Computed values

[DFT-HSE06] 8H hexagonal perovskite Ba2CrTaO6: theoretical least direct gap = 3.92 eV, theoretical band gap with spin-orbit coupling = 3.80 eV
[DFT-PBEsol] Sr4BiTe3 (space group #221), iodine-for-tellurium substitution, 1/12 substitution: substitution energy = -1.08 eV
[r²SCAN+rVV10] CaLaAgTe2Se (space group #63): vibrational free energy (50 K) = 18 meV/atom, vibrational free energy (100 K) = 11 meV/atom, vibrational free energy (200 K) = -18 meV/atom, vibrational free energy (298 K) = -58 meV/atom, vibrational free energy (600 K) = -228 meV/atom, vibrational free energy (1000 K) = -512 meV/atom
[DFT-HSE06] CuFeAlO4 (space group P21): sizes of the largest moments within atomic spheres (Fe) = 3.83 μB, sizes of the largest moments within atomic spheres (Cu) = 0.75 μB, sizes of the largest moments within atomic spheres (O) = 0.21 μB
[DFT-PBEsol] ZnNi2Ga (space group #225): lowest optical phonon at the zone centre (negative if imaginary) = 168.6 cm⁻¹
[DFT-r2SCAN] Hf5N2 (space group #15): volume = 16.5 Å³ per atom
[r²SCAN+rVV10] Pb2Au4O8(O2) (space group #12): volume = 17.5 Å³ per atom
[DFT-r2SCAN] K2TlPuO6 (space group #225): formation energy = -1.92 eV per atom
[DFT-r2SCAN] ScZr2NiCu2Al3 (space group Amm2): reflectance (450 nm) = 53 %, reflectance (550 nm) = 51 %, reflectance (633 nm) = 53 %, reflectance (650 nm) = 54 %
[r²SCAN+rVV10] C10H12BrNO2 (space group P21): electrons per atom (filled shells, C 2p) = 2.7, band centre from the valence band top (filled shells, C 2p) = -5.07 eV, electrons per atom (filled shells, H 1s) = 0.7, band centre from the valence band top (filled shells, H 1s) = -5.60 eV, electrons per atom (filled shells, O 2p) = 4.5, band centre from the valence band top (filled shells, O 2p) = -3.65 eV
[r²SCAN + SOC] RbHg2I (space group #63): valence spin splitting = 0.00 meV, valence spin splitting coefficient α = 0.00 eV Å, conduction spin splitting = 0.00 meV, conduction spin splitting coefficient α = 0.00 eV Å
[r²SCAN + SOC] Co2ZnAl (space group #123): magnetic anisotropy constant = 2.66 MJ/m³, magnetic anisotropy energy = 0.39 meV per magnetic atom
[DFT-HSE06] KUSe4 (space group #12): theoretical least direct gap = 1.59 eV
[r²SCAN shifted to the HSE06 gap] CsVIO6 (space group #149): onset of direct absorption at 1 per μm = 3.08 eV, theoretical onset above band gap = 0.13 eV, onset of direct absorption at 10 per μm = 3.31 eV, direct absorption at 589 nm = 0.00 per μm, efficiency of an ideal solar cell 0.5 μm thick by direct absorption = 3.4 %
[r²SCAN+U] FeVO3 (space group R3c): largest atomic moment = 3.86 μB, magnetisation = 0.00 T, lead of parallel spins over the best other order = -165 meV per magnetic atom; vs experiment: FeVO3 (phase not stated): saturation moment per atom = 0.03 μB (4.2 K, at 11 kG, weak net moment, vibrating coil magnetometer)
[DFT-r2SCAN] NiRuPt2 (space group #47): field gradient Vzz (Ru) = 1.93 ×10²¹ V/m²
[r²SCAN+rVV10] In7GaBi4 (space group #12): plasma frequency = 4.95 eV, rms Fermi velocity = 8.53 ×10⁵ m/s, resistivity times mean free path = 18.2 ×10⁻¹⁶ Ω m², lowest plasma frequency = 3.65 eV, highest plasma frequency = 6.16 eV, resistivity times mean free path along best axis = 12.7 ×10⁻¹⁶ Ω m²
[r²SCAN+rVV10 with HSE06 band edges] CdCl2/In2Se3-up van der Waals heterostructure (remark: this method failed a lab check: barrier for holes): hole barrier from the lower sheet into the upper = 2.04 eV
[DFT-HSE06] InAl3BSb5 (space group R3m) (remark: doubtful: it includes the strain energy of another functional's geometry): formation energy = 0.00 eV per atom
[DFT-r2SCAN] Hf3InP (space group #63), uniaxial strain ∥ [010]: +2.4%: volume = 20.9 Å³ per atom
[DFT-r2SCAN] Zr4Al2S (space group #12): elastic constant (C11) = 162 GPa, elastic constant (C12) = 120 GPa, elastic constant (C13) = 56.1 GPa, elastic constant (C22) = 152 GPa, elastic constant (C23) = 94.5 GPa, elastic constant (C33) = 226 GPa
[DFT-r2SCAN] Ni6ZnGa5 (space group Cmmm): reflectance (450 nm) = 41 %, reflectance (550 nm) = 39 %, reflectance (633 nm) = 44 %, reflectance (650 nm) = 45 %
[DFT-r2SCAN] Co2Ni9Ga (space group #123): resistivity times mean free path along worst axis = 13.9 ×10⁻¹⁶ Ω m², spin polarisation of current = 50 %
[DFT (LDA)] CaTa2O6 (space group Pnma): theoretical band gap = 3.66 eV; vs experiment: CaTa2O6 (phase not stated): band gap = 4.0 eV